Simulation summary

Calculations on Au2HfAl (Fm-3m) with r2SCAN meta-GGA yield an interband ε_2 at 3 eV of 12 and an interband ε_2 at 5 eV of 8.9.
With r2SCAN meta-GGA, we obtain for Mg₄SnSiO₈ (P3m1) a calculated E_g^dir of 3.711 eV.
Calculations on Ti5NbPt6 (Cmmm) with r2SCAN meta-GGA yield an EFG asymmetry parameter η at the Nb site of 0.98, a magnitude of C_Q(Nb) of 11.2 MHz and a frequency of the uppermost Nb NQR line of 1.71 MHz.
Calculations on TaNiPtCu (I4̄m2) with r2SCAN meta-GGA yield an average volume per atom of 13.6 A^3/atom.
With r2SCAN meta-GGA, we obtain for Ba₂MnCrO₆ (Fm3̄m) (at 10 GPa) a unit cell dimension a of 7.705 Å, a crystallographic density D_x of 6.935 g cm⁻³, an average distance from each atom to its closest neighbor of 2.075 Å and an average distance from the Cr site to its 6 nearest neighbors of 1.944 Å.
With r2SCAN+D4, we obtain for C₄H₄N₂O₃ (P1̄) a calculated E_g^dir of 2.951 eV.
Calculations on Ni₆Sn₂Si (P6̄2m) with r2SCAN meta-GGA yield an abs. cross section per particle volume (small sphere in water, 400–700 nm) of 17 μm²/μm³ and an abs. cross section per particle volume (small sphere in water, 700–1350 nm) of 3.6 μm²/μm³.
Calculations on Sc3Pd2Cu (P-3m1) with GGA-PBEsol yield a softest optical mode frequency at q = 0 (negative if unstable) of 61.47 cm-1.
Calculations on Cs₂PSe₅ (P1̄) with r2SCAN+rVV10 yield a stiffness coefficient c24 of -1.7 GPa, a stiffness coefficient c25 of -2.2 GPa, a stiffness coefficient c26 of -1.9 GPa, a stiffness coefficient c34 of 2.1 GPa, a stiffness coefficient c35 of -0.8 GPa and a stiffness coefficient c36 of -0.2 GPa.
With r2SCAN meta-GGA, we obtain for InGa₂Sn (Cmcm) a maximum ρλ over the transport axes of 12.0 ×10⁻¹⁶ Ω m².
With HSE06+BSE, we obtain for BaCaMo₂O₈ (I4̄) an E_B of the lowest-lying direct exciton of 1.828 eV, an E_X (lowest bright state) of 3.844 eV, a R(589 nm) of 11.80 % and an index of refraction at 589 nm of 2.047.
With r2SCAN meta-GGA, we obtain for marcasite-type ruthenium dinitride (at 300 K) a median heat-carrier MFP of 71 nm, a median speed of heat-carrying phonons of 4.1 km s⁻¹ and a κ-weighted median phonon relaxation time of 16 ps.